Simulation summary

Cu2Y2Te in P-6m2 by r2SCAN => Fermi-surface rms of the electron group velocity 0.39 ×10⁶ m/s, electron–phonon coupling-weighted log-average phonon energy ħω_log 9.9 meV, λ-weighted rms phonon frequency √⟨ω²⟩ 13 meV, λ⟨ω²⟩ 74 meV², median phonon energy weighted by α²F(ω)/ω 11 meV, phonon cutoff energy 31 meV